{"compound": "non-crystalline As-Te-Se (29 at.% Te and 26 at.% Se, balance As)", "method": "r2SCAN+rVV10", "remark": "a learned potential made the glass; this method failed its lab check; its conductivities tend to be low", "Allen-Feldman thermal conductivity at 300 K [W/(m K)]": 0.134, "thermal diffusivity at 300 K [mm²/s]": 0.103}
{"compound": "non-crystalline Se-Ge (17 at.% Ge, balance Se)", "method": "r2SCAN+rVV10", "remark": "a learned potential made the glass; this method failed its lab check; its conductivities tend to be low", "Allen-Feldman thermal conductivity at 300 K [W/(m K)]": 0.125, "thermal diffusivity at 300 K [mm²/s]": 0.0991}
{"compound": "non-crystalline SiN0.429 (mass density 2.268 g cm⁻³)", "method": "r2SCAN+rVV10", "remark": "a learned potential made the glass; this method failed its lab check; its conductivities tend to be low", "Allen-Feldman thermal conductivity at 300 K [W/(m K)]": 0.734, "thermal diffusivity at 300 K [mm²/s]": 0.444}
{"compound": "non-crystalline niobium tantalum titanium oxide (Nb0.4Ta0.3Ti0.3O2.35)", "method": "r2SCAN+rVV10", "remark": "a learned potential made the glass; this method failed its lab check; its conductivities tend to be low", "Allen-Feldman thermal conductivity at 300 K [W/(m K)]": 0.811, "thermal diffusivity at 300 K [mm²/s]": 0.354}
{"compound": "non-crystalline C:H (19 at.% H, mass density 2.482 g cm⁻³)", "method": "r2SCAN+rVV10", "remark": "a learned potential made the glass; this method failed its lab check; its conductivities tend to be low", "Allen-Feldman thermal conductivity at 300 K [W/(m K)]": 1.71, "thermal diffusivity at 300 K [mm²/s]": 0.897}
{"compound": "non-crystalline Al-Hf-O (cation ratio Al:Hf = 95:5)", "method": "r2SCAN+rVV10", "remark": "a learned potential made the glass; this method failed its lab check; its conductivities tend to be low", "Allen-Feldman thermal conductivity at 300 K [W/(m K)]": 1.46, "thermal diffusivity at 300 K [mm²/s]": 0.583}
{"compound": "amorphous Ti61Pb39 oxide", "method": "r2SCAN+rVV10", "remark": "a learned potential made the glass; this method failed its lab check; its conductivities tend to be low", "Allen-Feldman thermal conductivity at 300 K [W/(m K)]": 0.696, "thermal diffusivity at 300 K [mm²/s]": 0.310}
{"compound": "non-crystalline Al-Ti-O (cation ratio Al:Ti = 88:12)", "method": "r2SCAN+rVV10", "remark": "a learned potential made the glass; this method failed its lab check; its conductivities tend to be low", "Allen-Feldman thermal conductivity at 300 K [W/(m K)]": 1.52, "thermal diffusivity at 300 K [mm²/s]": 0.605}
{"compound": "non-crystalline Se-S-Ge-Ag (28 at.% S, 17 at.% Ge and 5 at.% Ag, balance Se)", "method": "r2SCAN+rVV10", "remark": "a learned potential made the glass; this method failed its lab check; its conductivities tend to be low", "Allen-Feldman thermal conductivity at 300 K [W/(m K)]": 0.144, "thermal diffusivity at 300 K [mm²/s]": 0.105}
{"compound": "amorphous Si oxynitride with 83% N", "method": "r2SCAN+rVV10", "remark": "a learned potential made the glass; this method failed its lab check; its conductivities tend to be low", "Allen-Feldman thermal conductivity at 300 K [W/(m K)]": 1.34, "thermal diffusivity at 300 K [mm²/s]": 0.661}
{"compound": "non-crystalline Si29.1Y11.3O28.6N31", "method": "r2SCAN+rVV10", "remark": "a learned potential made the glass; this method failed its lab check; its conductivities tend to be low", "Allen-Feldman thermal conductivity at 300 K [W/(m K)]": 0.895, "thermal diffusivity at 300 K [mm²/s]": 0.429}
{"compound": "non-crystalline Si:H (27 at.% H, mass density 2.090 g cm⁻³)", "method": "r2SCAN+rVV10", "remark": "a learned potential made the glass; this method failed its lab check; its conductivities tend to be low", "Allen-Feldman thermal conductivity at 300 K [W/(m K)]": 0.560, "thermal diffusivity at 300 K [mm²/s]": 0.326}